Simulation summary

Within DFT-PBEsol, Al3 Ru1 Sc3 Sn2 [P-62m] (remark: doubtful) is found to have an ab-plane electron-phonon resistivity at 300 K of 68.77 μΩ-cm, a c-axis electron-phonon resistivity at 300 K of 47.98 μΩ-cm, a total EPC strength λ of 0.245 and a mean free path of electrons at 300 K of 6.454 nm.
A vacant O site in La1 O9 V3 [P2_1/m] (site 2e at 0.07 0.25 0.35) was studied in hybrid DFT (HSE06) (remark: further charges may be stable), where its (2+/1+) double donor level above the valence band equals 2.13 eV, its (2+/1+) double donor level below the conduction band equals 2.07 eV, its (1+/0) donor level above the valence band equals 3.52 eV and its donor ionization energy (1+/0) equals 0.68 eV.
Cs1 Nb1 Rb2 Te4 [I-42m] was studied in hybrid DFT (HSE06), where its calculated Eg^dir equals 1.74 eV, its calculated electronic band gap Eg with SOC included equals 1.61 eV and its calculated lowest direct bandgap including spin-orbit interaction equals 1.61 eV.
Within r2SCAN+U, Cr1 O4 Zr1 [I4_1/amd] is found to have a net magnetization of 0.33 μB/atom.